Within r2SCAN+D3(BJ), Ca4Bi6O13 (Amm2, no. 38) is found to have a mean electron effective mass of 0.37 electron masses.
BaAgScS3 (Cmcm, no. 63) was studied in r2SCAN, where its field gradient Vzz (Sc) equals 1.62 ×10²¹ V/m², its field gradient's asymmetry (Sc) equals 0.14, its quadrupole coupling size (Sc) equals 8.63 MHz and its highest NQR line (Sc) equals 1.85 MHz.
Within r2SCAN, Cr2NiPt6 (Fmmm, no. 69) is found to have an elastic constant (C44) of 118 GPa, an elastic constant (C55) of 151 GPa and an elastic constant (C66) of 106 GPa.
Y5AsS4 (Immm, no. 71) was studied in r2SCAN, where its states at the Fermi level equals 0.41 per eV per atom.
melt-quenched amorphous Ge9As47Te44 was studied in r2SCAN+rVV10 (remark: a learned potential made the glass), where its harmonic heat capacity (100 K) equals 0.190 J/(g K), its harmonic heat capacity (150 K) equals 0.220 J/(g K), its harmonic heat capacity (200 K) equals 0.234 J/(g K), its harmonic heat capacity (250 K) equals 0.241 J/(g K), its harmonic heat capacity (300 K) equals 0.245 J/(g K) and its harmonic heat capacity (400 K) equals 0.249 J/(g K).
Within r2SCAN, WFe2Ni2 (C2/m, no. 12) is found to have an absorption of a small sphere in water (400 to 700 nm) of 9.3 μm²/μm³ and an absorption of a small sphere in water (700 to 1350 nm) of 3.2 μm²/μm³.
In experiments on Ca3Fe2(Fe1.5V1.5)O12 (alloy, garnet, Ia-3d), the density is 4.005 g/cm³ (ceramic, X-ray density). Within r2SCAN+U, Ca6Fe7V3O24 (I-43d, no. 220) is found to have an energy above hull of 0.0 meV/atom and a density of 4.01 g/cm³.
NaLiCuBr3 (P21/m, no. 11) was studied in r2SCAN, where its r2SCAN gap without the coupling equals 2.20 eV.
CoPdZn2 (I4/mmm) (double counting: fixed, bands: r2scan, kelvin: 600) was studied in r2SCAN+DMFT at 600 K with a fixed double counting, paramagnetic, where its paramagnet's gap by DMFT equals 0.0 eV, its paramagnet's largest lasting local moment along one axis by DMFT equals 0.60 μB and its largest instantaneous local moment along one axis by DMFT equals 1.36 μB.
Within r2SCAN, LaAu8Al2 (P-1, no. 2) is found to have a plasma frequency of 4.07 eV, a rms Fermi velocity of 6.14 ×10⁵ m/s, a resistivity times mean free path of 19.8 ×10⁻¹⁶ Ω m², a lowest plasma frequency of 3.93 eV, a highest plasma frequency of 4.21 eV and a resistivity times mean free path along best axis of 17.9 ×10⁻¹⁶ Ω m².
Within PBEsol, Mn2RuAuSb2 (P-4m2, no. 115) (+3% [110] uniaxial strain, lateral dimensions fixed) is found to have a density of states within about 0.2 eV of the Fermi level of 0.550 states/eV per atom, a spin polarisation near the Fermi level of 43.55 %, a largest spin moment on one atom of 3.651 μB, an energy relative to the unstrained cell of 7.128 meV/atom and a uniaxial stress, positive in tension of 3.890 GPa.
The Cl(O) defect in PdSeO3 (P21/m, no. 11) (Wyckoff position 4f (0.3, 0.54, 0.29)) was studied in r2SCAN+rVV10 with HSE06 band edges (remark: further charges may be stable), where its transition level above valence band (+1/0) equals 1.18 eV and its transition level below conduction band (+1/0) equals 1.66 eV.
Within r2SCAN, EuIrGe2 (Cmcm) is found to have a largest spin moment within a sphere of 6.74 μB.
Within HLE16, Rb2AlH5 (P4/mmm) is found to have a mean electron effective mass of 0.56 electron masses.
Within r2SCAN+U, Na3Ni(CO3)(PO4) (P21/m, no. 11) is found to have a nearest neighbours (C–O) of 1.28 Å, a nearest neighbours (P–O) of 1.53 Å, a nearest neighbours (Ni–O) of 2.03 Å and a nearest neighbours (Na–O) of 2.27 Å.
Within r2SCAN, L12 Fe3Ni is found to have a site moments (Fe) of 2.94 μB and a site moments (Ni) of 0.76 μB.